First-principles data

Crystal & Space group & Method & Direction-averaged plasma frequency [eV] \\
\hline
TiGe & Pnma, No. 62 & r2SCAN, from the Fermi surface & 2.02 \\
KSrNb2O6 & P4/mmm & r2SCAN, from the Fermi surface & 3.82 \\
IrMnSi & Pnma, No. 62 & r2SCAN, from the Fermi surface & 0.50 \\
LiNiPtSb & P4/nmm & PBEsol, from the Fermi surface & 5.10 \\
In$_{4}$Os$_{2}$Sc$_{5}$ & Pbam, No. 55 & r2SCAN+rVV10, from the Fermi surface & 3.26 \\
Ga4Si & I4/m & r2SCAN, from the Fermi surface & 11.04 \\
Cu$_{3}$NiW$_{2}$Ti$_{3}$ & I4mm, No. 107 & r2SCAN, from the Fermi surface & 3.64 \\
NbHf$_{3}$C$_{4}$ & R$\bar{3}$m, No. 166 & r2SCAN, from the Fermi surface & 4.24 \\
GaBe$_{2}$C & P$\bar{3}$m1, No. 164 & r2SCAN, from the Fermi surface & 7.16 \\
C15 Ir$_{2}$Y & Fd$\bar{3}$m, No. 227 & r2SCAN, from the Fermi surface & 2.54 \\
full-Heusler GaCo$_{2}$Sc & - & r2SCAN, from the Fermi surface & 3.51 \\
ZrFeAl & Amm2 & r2SCAN, from the Fermi surface & 2.38 \\